{"formula": "La₂PtO₄", "sg": "Cmce, #64", "case": "300 K", "xc": "r2SCAN meta-GGA", "100 × F_cubic/F_harmonic at classical thermal displacements": 18, "percentage contribution of four-phonon processes to the scattering of heat-carrying phonons": 19, "wave-like tunneling share of κ_L in percent": 4}
{"formula": "Ca₂MgAsP", "sg": "Cmc2₁, #36", "case": "300 K", "xc": "r2SCAN meta-GGA", "100 × F_cubic/F_harmonic at classical thermal displacements": 17, "percentage contribution of four-phonon processes to the scattering of heat-carrying phonons": 5, "wave-like tunneling share of κ_L in percent": 4}
{"formula": "Ca₄BiSbO", "sg": "I4mm, #107", "case": "300 K", "xc": "r2SCAN+rVV10", "100 × F_cubic/F_harmonic at classical thermal displacements": 16, "percentage contribution of four-phonon processes to the scattering of heat-carrying phonons": 23, "wave-like tunneling share of κ_L in percent": 10}
{"formula": "WC-type MoP", "case": "300 K", "xc": "r2SCAN meta-GGA", "100 × F_cubic/F_harmonic at classical thermal displacements": 12, "percentage contribution of four-phonon processes to the scattering of heat-carrying phonons": 2, "wave-like tunneling share of κ_L in percent": 0.00}
{"formula": "Ba₂V₂O₇", "sg": "P1̄, #2", "case": "600 K", "xc": "r2SCAN meta-GGA", "100 × F_cubic/F_harmonic at classical thermal displacements": 21, "percentage contribution of four-phonon processes to the scattering of heat-carrying phonons": 24, "wave-like tunneling share of κ_L in percent": 55}
{"formula": "SrY2O4", "sg": "Fd-3m", "case": "at 300 K", "xc": "r2SCAN meta-GGA", "100 × F_cubic/F_harmonic at classical thermal displacements": 15, "percentage contribution of four-phonon processes to the scattering of heat-carrying phonons": 3, "wave-like tunneling share of κ_L in percent": 4}
{"formula": "VOBr", "sg": "Pmmn, #59", "case": "300 K", "xc": "r2SCAN+U+rVV10", "100 × F_cubic/F_harmonic at classical thermal displacements": 16, "percentage contribution of four-phonon processes to the scattering of heat-carrying phonons": 19, "wave-like tunneling share of κ_L in percent": 1}
{"formula": "CaFe₃O(PO₄)₃", "sg": "P2₁/m, #11", "case": "600 K", "xc": "r2SCAN+U", "100 × F_cubic/F_harmonic at classical thermal displacements": 19, "percentage contribution of four-phonon processes to the scattering of heat-carrying phonons": 29, "wave-like tunneling share of κ_L in percent": 47}
{"formula": "ZnSnAs₂", "sg": "P4̄m2, #115", "case": "300 K", "xc": "r2SCAN+rVV10", "100 × F_cubic/F_harmonic at classical thermal displacements": 17, "percentage contribution of four-phonon processes to the scattering of heat-carrying phonons": 13, "wave-like tunneling share of κ_L in percent": 0.00}
{"formula": "VP₄", "sg": "C2/c, #15", "case": "600 K", "xc": "r2SCAN meta-GGA", "100 × F_cubic/F_harmonic at classical thermal displacements": 21, "percentage contribution of four-phonon processes to the scattering of heat-carrying phonons": 7, "wave-like tunneling share of κ_L in percent": 2}
{"formula": "AlTaO₄", "sg": "I4₁md, #109", "case": "300 K", "xc": "r2SCAN meta-GGA", "100 × F_cubic/F_harmonic at classical thermal displacements": 12, "percentage contribution of four-phonon processes to the scattering of heat-carrying phonons": 5, "wave-like tunneling share of κ_L in percent": 4}
{"formula": "Nb3B2", "sg": "P4/mbm", "case": "at 300 K", "xc": "r2SCAN meta-GGA", "100 × F_cubic/F_harmonic at classical thermal displacements": 9, "percentage contribution of four-phonon processes to the scattering of heat-carrying phonons": 7, "wave-like tunneling share of κ_L in percent": 0.00}
{"formula": "ordered MgTe₀.₈S₀.₂", "sg": "P3m1, #156", "case": "300 K", "xc": "r2SCAN+rVV10", "100 × F_cubic/F_harmonic at classical thermal displacements": 23, "percentage contribution of four-phonon processes to the scattering of heat-carrying phonons": 16, "wave-like tunneling share of κ_L in percent": 2}
{"formula": "Na₂NpPuN₄", "sg": "P2/m, #10", "case": "600 K", "xc": "r2SCAN meta-GGA", "100 × F_cubic/F_harmonic at classical thermal displacements": 19, "percentage contribution of four-phonon processes to the scattering of heat-carrying phonons": 14, "wave-like tunneling share of κ_L in percent": 13}
{"formula": "alpha-SrCr₂O₄", "case": "300 K", "xc": "r2SCAN+U", "100 × F_cubic/F_harmonic at classical thermal displacements": 14, "percentage contribution of four-phonon processes to the scattering of heat-carrying phonons": 3, "wave-like tunneling share of κ_L in percent": 2}
{"formula": "ZnFeGaO₄", "sg": "Imma, #74", "case": "600 K", "xc": "r2SCAN+U", "100 × F_cubic/F_harmonic at classical thermal displacements": 22, "percentage contribution of four-phonon processes to the scattering of heat-carrying phonons": 8, "wave-like tunneling share of κ_L in percent": 7}